crystal, space group, system, experiment, functional, result
ordered Ge0.5SiSn0.5C, "P63mc, no. 186", "neutral Ge vacancy, 36-atom cell, from the pure elements", -, PET-OMAD-S (machine-learned potential), E_f 0.5 eV
potassium thallium plutonium selenide (K3TlPu2Se6), "C2/m, no. 12", -, -, r2SCAN+rVV10, E above hull 28 meV atom⁻¹; cohesive energy (E_coh) 3.86 eV/atom; calculated density 5.85 g/cc; E_form (SOC) -1.466 eV/atom
RuAl(110)/Mo2C(111) (ζ-Fe2N type), -, -, -, r2SCAN+rVV10, W_sep 3.60 J m-2; work of adhesion (lesser of the work of separation and twice the metal surface energy) 3.60 J m-2; equilibrium contact angle 70.5 °; metal–substrate distance 1.66 Å
T2-phase sodium niobate, -, -, NaNbO3 (Pbcm): bulk modulus = 157.5 GPa (298 K), DFT-r2SCAN, compression modulus 147 GPa
Nb-Cr-Fe compound Nb2Cr3Fe, "R-3m, no. 166", -, -, DFT-r2SCAN, compression modulus 216 GPa
Ca-Mg-Au compound CaMg4Au5, "P4/mmm, no. 123", -, -, DFT-r2SCAN, compression modulus 83 GPa
Zr-Cu-In compound ZrCu8In3, "R3m, no. 160", -, -, r2SCAN+rVV10, cell volume per atom 14 Å³/atom
L21 Ru2HfSn, -, -, -, DFT-r2SCAN, compression modulus 218 GPa